PBE0 gives a defect pair of a substitutional C impurity at the O site and a substitutional Y impurity at the Hf site (C_O–Y_Hf) in monoclinic HfO2 (No. 14) (remark: C_O–Y_Hf(+5) has rearranged away from the named sites; C_O–Y_Hf(+5) may not be converged; the host may rearrange around C_O(+6); C_O(+6) may not be converged) an E_bind for (C_O-Y_Hf)^{•••••} formed from C_O^{••••••} + Y_Hf′ (energy cost of separating the pair) of 1.55 eV.
DFT-r2SCAN predicts that the (40-3) surface of Pd5CuAu3In (No. 12) has a surface energy σ of 1.19 J m⁻².
DFT-r2SCAN gives ZrNbO4F (No. 17) a modulus of rigidity (G) of 68.1 GPa, a Young's modulus of 178 GPa, a Poisson ratio (ν) of 0.31, a ρ_calc of 4.75 g cm⁻³, a hydrostatic bulk modulus of 149 GPa and a universal anisotropy index A^U of 1.3.
DFT-r2SCAN gives Sr2Ni2Ga3 (No. 12) a plasma frequency ω_p of 3.63 eV, a root mean square (RMS) electron velocity on the Fermi surface of 4.80 ×10⁵ m/s, a product of electrical resistivity ρ and carrier mean free path λ of 19.5 ×10⁻¹⁶ Ω m², a minimum plasma energy ħω_p of 2.92 eV, a largest principal value of ω_p of 4.29 eV and a resistivity scaling figure of merit ρλ for the best axis of 15.3 ×10⁻¹⁶ Ω m².
DFT-HSE06 predicts that a Sn vacancy defect (Vac_Sn) in kesterite Cu2ZnSnSe4 (No. 82) (remark: further charges may be stable) has a ZPL energy for hole capture by the 0 charge state of 0.58 eV, a structural relaxation energy after a defect of charge 0 captures a hole of 0.27 eV, an average vibrational quantum for hole capture by a center of charge 0 of 15 meV, a HR factor S, lower limit (h⁺ capture, charge state 0) of 18.4, a crossing-point barrier for nonradiative multiphonon hole capture by the center in charge state 0 of 0.09 eV and an emission peak energy for radiative hole capture in charge state 0 of 0.31 eV.
DFT-r2SCAN gives Ca2Pd4GeSi (P-3m1) a Ca 3d partial density of states at the Fermi level per eV per Ca atom of 0.28, a Pd 4d partial density of states at the Fermi level per eV per Pd atom of 0.25, a Ge 4s partial density of states at the Fermi level per eV per Ge atom of 0.040, a Ge 4p partial density of states at the Fermi level per eV per Ge atom of 0.76 and a Si 3p partial density of states at the Fermi level per eV per Si atom of 0.72.
DFT-HSE06 predicts that Ta2Nb (No. 139) has an atomic volume of 18.0 A^3/atom.
r²SCAN+rVV10 predicts that Sr6Se5S (No. 12) has a specific heat at constant volume at 298 K of 0.304 J/(g K).